DFT results

N incorporated on the O sublattice in titanite-type CaGe$_{2}$O$_{5}$ (#15) (Wyckoff position 8f (0.19, 0.44, 0.93), at the chemical potential limit most favorable to the defect) was studied in r2SCAN with HSE06 band edges, where its ΔH$_{f}$ (E$_{F}$ = E$_{VBM}$ + E$_{g}$/2) equals 2.90 eV. Within r2SCAN, TaFe2Ru (F-43m) is found to have an atomic volume of 13.8 A^3/atom. The Zn 2p photoelectron line of Mg1 O4 Zn3 (#31) (reference: zinc, in space group 194) was studied in r2SCAN, where its E$_{B}$ referred to the valence-band maximum (VBM) equals 1019.72 eV, its core-level shift equals -2.08 eV, its core-level shift excluding final-state screening equals -4.23 eV and its screening correction to the initial-state core-level shift equals 2.14 eV. Within r2SCAN+rVV10, Ba2PtSe (R-3m) is found to have a density of states effective mass for electrons of 0.81 mₑ, a N$_{c}$ at 300 K of 1.8e+19 cm^-3, an energy separation to the next conduction band of 1.08 eV, a m$_{h}$* of 0.64 mₑ, a density of states effective mass of holes of 0.70 mₑ and a N$_{V}$ (300 K) of 1.5e+19 cm^-3. Within r2SCAN, Au2 Nb1 (#191) is found to have a Fermi-level DOS projected onto Nb 4d orbitals (per eV per Nb atom) of 0.64 and a Fermi-level DOS projected onto Au 5d orbitals (per eV per Au atom) of 0.057. Ca3 Fe1 N3 (#176) was studied in r2SCAN, where its magnetization M equals 0.00 μB per atom. When the interface of Ge with CuBr is measured, the valence band offset is 0.7 eV (Ge's edge is the higher, photoemission) and the conduction band offset is 1.6 eV (in size, photoemission). a film of CuBr(110) on Ge(110), coincidence cell 2 was studied in r2SCAN+rVV10 (remark: this method missed its lab check), where its valence-band offset (CuBr minus Ge) equals -0.01 eV and its conduction-band offset (CuBr minus Ge) equals 0.49 eV. Within r2SCAN, Al1 C2 Hf4 S1 (#187) is found to have a ρ × λ (worst axis) of 67.5 ×10⁻¹⁶ Ω m². Within r2SCAN+U, Mn5 O8 (#12) is found to have an effective electron mass in the b direction of 1.3 mₑ, a conduction-band effective mass at 4° from the c axis of 9.2 mₑ and a m$_{e}$* at 4° from the (100) plane normal of 36 mₑ. Within PET-MAD-S 1.6 (machine-learned potential), Al1 Pt2 Ti1 (#123) (biaxially strained by -3% in the (001) plane, cell otherwise fixed) is found to have a lowest ω$_{opt}$(Γ) (< 0 if imaginary) of 83.70 cm⁻¹. Ge1 Ti3 (#223) was studied in HSE06, where its density of electronic states g(E) within roughly 0.4 eV on either side of the Fermi level equals 0.973 states/eV per atom. K2 Np1 S6 Zr2 (#12) was studied in r2SCAN+rVV10, where its ⟨q$_{Bader}$⟩(K) equals 0.82 e, its ⟨q$_{Bader}$⟩(Np) equals 1.85 e, its ⟨q$_{Bader}$⟩(Zr) equals 2.09 e and its ⟨q$_{Bader}$⟩(S) equals -1.28 e. Within r2SCAN+rVV10, ScSb(100)/YInO$_{3}$(10$\bar{1}$0) (remark: this method failed a lab check: work of separation) is found to have an interface separation energy of 1.31 J m⁻². Within r2SCAN, Mo1 Nb14 Sn1 (#123) is found to have a ⟨q$_{Bader}$⟩(Nb) of 0.11 e, a ⟨q$_{Bader}$⟩(Mo) of -0.64 e and a ⟨q$_{Bader}$⟩(Sn) of -0.96 e. Within r2SCAN shifted to the HSE06 gap, Br1 Cu1 Hg1 S1 (#55) is found to have a refractive index n along [100] at λ = 589 nm of 2.96, a refractive index n along [010] at λ = 589 nm of 2.85 and a refractive index along the c axis at 589 nm of 2.45. Within r2SCAN, Ag1 Sr2 (#140) is found to have a ρ × λ (worst axis) of 19.6 ×10⁻¹⁶ Ω m². Within r2SCAN, Ag3 F3 Mo1 O3 (#146) is found to have a pressure derivative of the band gap of -29.6 meV/GPa, a calculated band gap volume deformation potential of 1.55 eV, a calculated direct band gap deformation potential ∂E$_{g}$,dir/∂ln V of 2.40 eV and a bulk modulus of 52.2 GPa. A Sn-site vacancy paired with an interstitial H atom in tetragonal rutile tin(IV) oxide was studied in PBE0 (remark: v_Sn–H_i can rearrange into a lower defect; v_Sn(-4) may not be converged; v_Sn can rearrange into a lower defect), where its E$_{bind}$ for V$_{Sn}$[−4] + H$_{i}$[+1] ⇌ (V$_{Sn}$–H$_{i}$)[−3] (positive means attraction) equals 3.37 eV. a film of ZnSiAs$_{2}$(100) on GaP(100), coincidence cell 2 was studied in r2SCAN+rVV10 with dielectric-dependent hybrid r2SCAN band edges (remark: not checked against measurements), where its valence-band offset (ZnSiAs$_{2}$ minus GaP) equals 0.39 eV and its conduction-band offset (ZnSiAs$_{2}$ minus GaP) equals -0.15 eV. S8 Sb3 Te2 (#12) was studied in r2SCAN+rVV10, where its calculated band gap equals 0.00 eV. Within LDA, Al3 Cu1 Ni2 (#164) is found to have an E$_{f}$ of -0.57 eV/atom. Be1 Ca1 Mn1 P2 (#11) was studied in r2SCAN, where its magnetization M equals 0.00 μB per atom. Ti$_{3}$Al(10$\bar{1}$0)/InS(010) was studied in r2SCAN+rVV10, where its minimum atom–atom distance between film and substrate equals 2.32 Å and its interface dipole Δ equals -2.43 eV. N8 Si3 Sn3 (#5) (uniaxial [001] strain of +0.5%) was studied in PET-OMat-S+D3(BJ) (machine-learned potential), where its E(ε) − E(0) equals 0.140 meV per atom and its uniaxial tensile stress (negative in compression) equals 0.718 GPa.